A random substitutional alloy of SnTe0.75S0.25 (Pnma) was studied in r²SCAN+rVV10, where its E_form equals -0.3 eV/atom.
Within r²SCAN+rVV10, K2Ti2Se5 (C2/c) is found to have an E_form of -1.4 eV/atom.
Within LDA, Ga3Al3As4Sb2 (P3m1) (remark: doubtful: it includes the strain energy of another functional's geometry) is found to have an E_form of -0.3 eV/atom.
V4Ru3Rh (P4/mmm) was studied in r²SCAN, where its E_form equals -0.3 eV/atom.
Within r²SCAN, Hf3Zr3IrSb2 (P-62m) is found to have an E_form of -0.8 eV/atom.
Within OFR2, MgTaIr2 (P4/mmm) is found to have an E_form of -0.6 eV/atom.
Within HSE, CdPt4PdSb (P4/mmm) (remark: doubtful: it includes the strain energy of another functional's geometry) is found to have an E_form of -0.5 eV/atom.
MgCd2Hg2O5 (P1) was studied in PBEsol+D3(BJ) (remark: doubtful: it includes the strain energy of another functional's geometry), where its E_form equals -1.0 eV/atom.
Y2ZnGa2 (C2/m) was studied in r²SCAN, where its E_form equals -0.7 eV/atom.
Within r²SCAN+U+rVV10, Bi2CoSnO6 (P21/c) is found to have an E_form of -1.5 eV/atom.
Within r²SCAN+rVV10, CsK2BiCl6 (C2/c) is found to have an E_form of -1.9 eV/atom.
Within r²SCAN, CeTcIrSi2 (I-4m2) is found to have an E_form of -1.0 eV/atom.
NbPd2 (Immm) was studied in RPA@r²SCAN (remark: doubtful: it includes the strain energy of another functional's geometry), where its E_form equals -0.5 eV/atom.
Within r²SCAN, La4InGa2 (R-3m) is found to have an E_form of -0.5 eV/atom.
Within r²SCAN, Fe2CoNi8 (C2/m) is found to have an E_form of -0.1 eV/atom.
Experiment gives CaB4O7 (P21/c) a formation enthalpy of -798.3 kcal/mol, or -2.885 eV/atom (298 K, crystalline). CaB4O7 (P21/c) was studied in BLYP, where its E_form equals -2.7 eV/atom.
Within r²SCAN, Ba2Pd3PtSn4 (P-4m2) is found to have an E_form of -0.8 eV/atom.
Within HSE, Sc2TeSe (R3m) (remark: doubtful: it includes the strain energy of another functional's geometry) is found to have an E_form of -1.6 eV/atom.
Sc2AsSe (P4/mmm) was studied in RPA@r²SCAN, where its E_form equals -1.7 eV/atom.
B5N2Sb2As (Cm) was studied in GGA-PBEsol, where its E_form equals 0.3 eV/atom.
Within r²SCAN, Mo2CuGa5 (Cmmm) is found to have an E_form of -0.1 eV/atom.
Within RPA@PBEsol, Cu3Au-type Ni3Mn (remark: doubtful: it includes the strain energy of another functional's geometry) is found to have an E_form of -0.1 eV/atom.
Within r²SCAN+rVV10, PaOSCl (R3m) is found to have an E_form of -2.6 eV/atom.
Within r²SCAN, YZr2Zn6 (P6/mmm) is found to have an E_form of -0.4 eV/atom.
Y2PtZn (P21/m) was studied in r²SCAN, where its E_form equals -0.9 eV/atom.
LaCoSi (P4/nmm) was studied in LDA, where its E_form equals -0.7 eV/atom.
Within r²SCAN+rVV10, AgBiP2S6 (P-1) is found to have an E_form of -0.4 eV/atom.
La3Pd4Ag2 (C2/m) was studied in r²SCAN, where its E_form equals -0.6 eV/atom.
Within r²SCAN+rVV10, MgZnGeO4 (Imma) (remark: doubtful: it includes the strain energy of another functional's geometry) is found to have an E_form of -2.2 eV/atom.
Within r²SCAN+rVV10, Ru3P4 (P-1) is found to have an E_form of -0.6 eV/atom.
Within r²SCAN, Ta6MoFe5 (Cmmm) is found to have an E_form of -0.1 eV/atom.
Y3Ni3Al8 (C2/m) was studied in r²SCAN, where its E_form equals -0.5 eV/atom.